## RbCuCrTe2S [P21/m]
r²SCAN+rVV10 results
absolute value of the nuclear quadrupole coupling constant of copper: 19.9 MHz
highest NQR transition frequency for Cu: 10.0 MHz
electric field gradient Vzz at Cr: 0.79 ×10²¹ V/m²
EFG asymmetry (Cr): 0.03
absolute value of the nuclear quadrupole coupling constant of chromium: 2.87 MHz
highest NQR transition frequency for Cr: 1.43 MHz

## C7H4INO4 [P21/c]
r²SCAN+rVV10 results
absolute value of the nuclear quadrupole coupling constant of iodine: 1995 MHz
highest NQR transition frequency for I: 597 MHz

## TiNb2Ga [P4/mmm]
r²SCAN results
absolute value of the nuclear quadrupole coupling constant of niobium: 31.0 MHz
highest NQR transition frequency for Nb: 4.95 MHz
electric field gradient Vzz at Ga: -2.39 ×10²¹ V/m²
EFG asymmetry (Ga): 0.00
absolute value of the nuclear quadrupole coupling constant of gallium: 9.87 MHz
highest NQR transition frequency for Ga: 4.93 MHz

## La2Ni4In5 [Fmmm]
r²SCAN results
absolute value of the nuclear quadrupole coupling constant of nickel: 12.8 MHz
highest NQR transition frequency for Ni: 6.67 MHz

## Ba2InTiSe5 [Cmc21]
r²SCAN+rVV10 results
absolute value of the nuclear quadrupole coupling constant of titanium: 37.6 MHz
highest NQR transition frequency for Ti: 8.06 MHz

## C7H15NO10Zn [P-1]
r²SCAN+rVV10 results
absolute value of the nuclear quadrupole coupling constant of zinc: 6.28 MHz
highest NQR transition frequency for Zn: 1.74 MHz

## Sc3IrIn3Sn2 [P-62m]
r²SCAN results
absolute value of the nuclear quadrupole coupling constant of indium: 284 MHz
highest NQR transition frequency for In: 47.2 MHz
electric field gradient Vzz at Sn: -11.2 ×10²¹ V/m²
EFG asymmetry (Sn): 0.00

## Ca2AsPO7 [Cm]
r²SCAN results
absolute value of the nuclear quadrupole coupling constant of arsenic: 134 MHz
highest NQR transition frequency for As: 67.0 MHz
electric field gradient Vzz at P: 5.90 ×10²¹ V/m²
EFG asymmetry (P): 0.09

## BaSrPd2As4 [Amm2]
r²SCAN results
absolute value of the nuclear quadrupole coupling constant of strontium: 6.69 MHz
highest NQR transition frequency for Sr: 1.07 MHz

## Y2Fe3Co [R-3m]
r²SCAN results
absolute value of the nuclear quadrupole coupling constant of cobalt: 35.0 MHz
highest NQR transition frequency for Co: 7.49 MHz

## Ba2AuGaN [P21/m]
r²SCAN+rVV10 results
absolute value of the nuclear quadrupole coupling constant of nitrogen: 0.436 MHz
highest NQR transition frequency for N: 0.404 MHz

## Bi2CuRuO6 [P21/c]
r²SCAN+U results
absolute value of the nuclear quadrupole coupling constant of copper: 23.0 MHz
highest NQR transition frequency for Cu: 12.9 MHz
electric field gradient Vzz at Ru: 3.31 ×10²¹ V/m²
EFG asymmetry (Ru): 0.96
absolute value of the nuclear quadrupole coupling constant of ruthenium: 36.8 MHz
highest NQR transition frequency for Ru: 9.81 MHz

## BiInAl2S6 [C2/c]
r²SCAN results
absolute value of the nuclear quadrupole coupling constant of indium: 211 MHz
highest NQR transition frequency for In: 34.9 MHz
electric field gradient Vzz at Al: -0.42 ×10²¹ V/m²
EFG asymmetry (Al): 0.95
absolute value of the nuclear quadrupole coupling constant of aluminum: 1.50 MHz
highest NQR transition frequency for Al: 0.399 MHz

## AcRhRuO6 [P312]
r²SCAN results
absolute value of the nuclear quadrupole coupling constant of ruthenium: 47.6 MHz
highest NQR transition frequency for Ru: 13.7 MHz
electric field gradient Vzz at O: -6.10 ×10²¹ V/m²
EFG asymmetry (O): 0.61
absolute value of the nuclear quadrupole coupling constant of oxygen: 3.77 MHz
highest NQR transition frequency for O: 1.07 MHz

## La2V2N3 [C2/m]
r²SCAN results
absolute value of the nuclear quadrupole coupling constant of vanadium: 8.01 MHz
highest NQR transition frequency for V: 1.63 MHz

## LaMgZn2Al [I-4m2]
r²SCAN results
absolute value of the nuclear quadrupole coupling constant of magnesium: 4.10 MHz
highest NQR transition frequency for Mg: 1.23 MHz
electric field gradient Vzz at Zn: -1.42 ×10²¹ V/m²
EFG asymmetry (Zn): 0.17
absolute value of the nuclear quadrupole coupling constant of zinc: 4.20 MHz
highest NQR transition frequency for Zn: 1.25 MHz

## Sr2(NO3)(OH)3 [P-62m]
r²SCAN results
absolute value of the nuclear quadrupole coupling constant of nitrogen: 0.245 MHz
highest NQR transition frequency for N: 0.183 MHz
electric field gradient Vzz at H: 4.58 ×10²¹ V/m²
EFG asymmetry (H): 0.00
absolute value of the nuclear quadrupole coupling constant of hydrogen: 0.316 MHz
highest NQR transition frequency for H: 0.238 MHz

## RbPaAs2O6 [R-3]
r²SCAN results
absolute value of the nuclear quadrupole coupling constant of oxygen: 5.65 MHz
highest NQR transition frequency for O: 1.69 MHz

## RbBe2CrF8 [R-3]
r²SCAN+U results
absolute value of the nuclear quadrupole coupling constant of beryllium: 0.534 MHz
highest NQR transition frequency for Be: 0.267 MHz
electric field gradient Vzz at Cr: -0.48 ×10²¹ V/m²
EFG asymmetry (Cr): 0.00
absolute value of the nuclear quadrupole coupling constant of chromium: 1.73 MHz
highest NQR transition frequency for Cr: 0.864 MHz

## CsScAmSe5 [Cmcm]
r²SCAN+rVV10 results
absolute value of the nuclear quadrupole coupling constant of scandium: 5.35 MHz
highest NQR transition frequency for Sc: 1.10 MHz

## Rb3Sc2HfTe6 [C2/m]
r²SCAN+rVV10 results
absolute value of the nuclear quadrupole coupling constant of hafnium: 232 MHz
highest NQR transition frequency for Hf: 49.8 MHz

## Zr2TiAg [P4/mmm]
r²SCAN results
absolute value of the nuclear quadrupole coupling constant of titanium: 2.09 MHz
highest NQR transition frequency for Ti: 0.447 MHz
electric field gradient Vzz at Ag: -4.21 ×10²¹ V/m²
EFG asymmetry (Ag): 0.00

## NbV2O7 [Pa-3]
r²SCAN+U results
absolute value of the nuclear quadrupole coupling constant of vanadium: 1.87 MHz
highest NQR transition frequency for V: 0.401 MHz

## CsKMgH4 [Cmcm]
r²SCAN results
absolute value of the nuclear quadrupole coupling constant of potassium: 1.21 MHz
highest NQR transition frequency for K: 0.612 MHz
electric field gradient Vzz at Mg: -1.57 ×10²¹ V/m²
EFG asymmetry (Mg): 0.00
absolute value of the nuclear quadrupole coupling constant of magnesium: 7.56 MHz
highest NQR transition frequency for Mg: 2.27 MHz

## NiPdGaAl [P4mm]
r²SCAN results
absolute value of the nuclear quadrupole coupling constant of palladium: 13.9 MHz
highest NQR transition frequency for Pd: 4.17 MHz
electric field gradient Vzz at Ga: -1.05 ×10²¹ V/m²
EFG asymmetry (Ga): 0.00
absolute value of the nuclear quadrupole coupling constant of gallium: 4.36 MHz
highest NQR transition frequency for Ga: 2.18 MHz

## Pd2Cu5Zn [Pbam]
r²SCAN results
absolute value of the nuclear quadrupole coupling constant of zinc: 10.9 MHz
highest NQR transition frequency for Zn: 3.26 MHz

## KBi3O4I2 [Amm2]
r²SCAN results
absolute value of the nuclear quadrupole coupling constant of oxygen: 4.60 MHz
highest NQR transition frequency for O: 1.36 MHz

## Cs2USBr5 [I4mm]
r²SCAN+U results
absolute value of the nuclear quadrupole coupling constant of sulfur: 1.75 MHz
highest NQR transition frequency for S: 0.877 MHz

## C13H10Br2N2O [C2/c]
r²SCAN+rVV10 results
absolute value of the nuclear quadrupole coupling constant of nitrogen: 4.40 MHz
highest NQR transition frequency for N: 3.63 MHz
electric field gradient Vzz at Br: 73.4 ×10²¹ V/m²
EFG asymmetry (Br): 0.11
absolute value of the nuclear quadrupole coupling constant of bromine: 548 MHz
highest NQR transition frequency for Br: 274 MHz

## Ba2MgAlSi2 [Ibam]
r²SCAN results
absolute value of the nuclear quadrupole coupling constant of magnesium: 1.61 MHz
highest NQR transition frequency for Mg: 0.452 MHz
electric field gradient Vzz at Al: 0.71 ×10²¹ V/m²
EFG asymmetry (Al): 0.98
absolute value of the nuclear quadrupole coupling constant of aluminum: 2.51 MHz
highest NQR transition frequency for Al: 0.666 MHz

## K2ThI2Br4 [I4/mmm]
r²SCAN+rVV10 results
absolute value of the nuclear quadrupole coupling constant of thorium: 1489 MHz
highest NQR transition frequency for Th: 447 MHz
electric field gradient Vzz at I: 2.59 ×10²¹ V/m²
EFG asymmetry (I): 0.00
absolute value of the nuclear quadrupole coupling constant of iodine: 43.1 MHz
highest NQR transition frequency for I: 12.9 MHz

## V2NiGa [P4/mmm]
r²SCAN results
absolute value of the nuclear quadrupole coupling constant of nickel: 13.6 MHz
highest NQR transition frequency for Ni: 6.78 MHz
electric field gradient Vzz at Ga: -5.66 ×10²¹ V/m²
EFG asymmetry (Ga): 0.00
absolute value of the nuclear quadrupole coupling constant of gallium: 23.4 MHz
highest NQR transition frequency for Ga: 11.7 MHz